SevenNet-0+D3(BJ) (machine-learned potential) run on HfSSe (space group P21/m, monoclinic), two-dimensional structure, N = 3 layers finished: cleavage energy Ecl = 0.44 J m-2
r²SCAN run on ZnBeC2N4 (space group C222, orthorhombic) finished: total magnetic moment per atom = 0.00 μ_B/atom
GGA-PBE run on rock-salt potassium chloride (space group Fm-3m, cubic) finished: Hill-averaged Poisson ratio = 0.263, longitudinal sound speed in the polycrystalline material = 3.889 km s⁻¹, transverse acoustic velocity vT in polycrystalline form = 2.206 km s⁻¹, ΘD (elastic) = 229.2 K [experiment: Poisson's ratio 0.27 (sylvite, isotropic polycrystal average), longitudinal speed of sound 3.933 km/s (rock salt, 295 K, Hill average from single-crystal elastic constants, ultrasonic pulse), transverse speed of sound 2.182 km/s (rock salt, 298 K, Hill average from single-crystal elastic constants, ultrasonic pulse), Debye temperature 240 K (from measurements near half the Debye temperature)]
r²SCAN+rVV10 run on BiCoSe2S (space group Pnma) finished: calculated density = 7.26 g/cc, cohesion energy = 3.58 eV/atom
r²SCAN run on HfAc2CaS6 (space group P21/c, monoclinic) finished: computed Kane energy parameter of the lowest vertical band-to-band transition = 0.37 eV
PET-OMAD-S+D3(BJ) (machine-learned potential) run on tungsten disulfide, two-dimensional structure, bilayer, 180° twist, S on top of W finished: binding energy per unit area between the two layers = 0.873 J m-2
GGA-PBEsol run on InTlBi2 (space group P3m1), at 3 GPa finished: mean density of states in a window of roughly ±0.2 eV centred on EF = 0.101 states/eV per atom
r²SCAN+rVV10 run on TlBe2Ni4Mn3 (space group I4/mmm, tetragonal) finished: total magnetic moment per atom = 0.00 μ_B/atom